Computed values

monoclinic Pd-Ag-Au compound PdAg₂Au₃ in P2₁/m was studied in r2SCAN meta-GGA, where its real dielectric function ε1(633 nm) equals -9.1 and its ε″(633 nm) equals 11.
Ti on Ta's site in TaVO5 in P21/c (site 4e at 0.44 0.75 0.8, in the growth that favours it most) was studied in r²SCAN with HSE06 band edges, where its formation energy with the Fermi level at midgap equals 1.00 eV.
Within r²SCAN+rVV10, monoclinic cobalt ruthenium nickel silicide (Co₃RuNi₄Si₄) in Pm is found to have a spin polarization near the Fermi level of -31.24 % and a largest single-site spin moment (m_max) of 1.303 Bohr magnetons.
Within r2SCAN meta-GGA, orthorhombic barium aluminum germanide (Ba₇Al₄Ge₉) in Fmm2 (remark: metallic, and in good metals electrons carry most of the heat) is found to have a Pugh's ductility index (B/G) of 1.40, a longitudinal sound velocity of 4.04 km/s, a transverse sound velocity of 2.44 km/s, a mean acoustic wave velocity of 2.70 km/s, a TD of 261 K and a glass limit of κ_lat of 0.52 W/m·K.